First-principles data

Q: What does r2SCAN+rVV10 give for Na3CaEu2BiSb2 (Amm2, No. 38)?
A: The main component V_zz of the EFG tensor at Ca is 1.96 ×10²¹ V/m², the Ca-site field-gradient asymmetry parameter is 0.19, the Ca quadrupolar coupling magnitude is 1.94 MHz, the highest Ca NQR frequency is 0.413 MHz, the main component V_zz of the EFG tensor at Eu is 10.6 ×10²¹ V/m² and the Eu-site field-gradient asymmetry parameter is 0.07.

Task: estimate the DFT-PBEsol result for vacancy-ordered double perovskite Cs2HfBr6 (Fm-3m).
Answer: static k value 7

Q: What does r2SCAN with HSE06 band edges give for Ce vacancy in ceria (CeO2) (Fm-3m) (in the growth that favours it most)?
A: The E_f(q = +4, E_F = E_VBM) is 2.26 eV, the E_f(q = +3, E_F = E_VBM) is 3.12 eV, the E_f(q = +2, E_F = E_VBM) is 4.54 eV, the E_f(q = +1, E_F = E_VBM) is 5.61 eV, the E_f(q = 0, E_F = E_VBM) is 6.89 eV and the E_f(q = -1, E_F = E_VBM) is 8.29 eV.

Q: What does DFT (r2SCAN) give for Ni5Pt2Cu2 (C2/m, No. 12)?
A: The electronic density of states N(E_F) with SO coupling is 0.94 per eV per atom and the SOC-corrected cohesive energy is 4.59 eV per atom.

Q: What does evGW0@r2SCAN give for ordered GaSb0.5P0.5 (Pmc2_1, No. 26) (at the lattice parameters of Ga2AsP)?
A: The calculated electronic band gap is 1.1 eV.

Q: What does r2SCAN+rVV10 give for the orthorhombic TcP3(100)/rhombohedral CuGaO2(11-20) interface?
A: The work of separation W_sep is 1.26 J m-2, the shortest film–substrate distance is 2.25 Å and the interfacial dipole is 0.148 eV.

Task: estimate the DFT (r2SCAN) result for Sc5IrBi2 (Pnma).
Answer: main component V_zz of the EFG tensor at Bi -11.8 ×10²¹ V/m², Bi-site field-gradient asymmetry parameter 0.92, Bi quadrupolar coupling magnitude 120 MHz and highest Bi NQR frequency 18.6 MHz

Q: What does DFT (r2SCAN) give for ZnO(0001) contacted by ZrNi2Ga?
A: The interface energy is -1.79 J m-2.